Calculations on CsCrSe2 (space group R3m) with mBEEF yield a volume of the conventional unit cell (hexagonal axes) of 322.9 Å³ and a number of formula units Z of 3. Calculations on AlGaN2 (space group R3m) with r2SCAN yield a volume of the conventional unit cell (hexagonal axes) of 261.6 Å³ and a number of atoms in the cell of 24.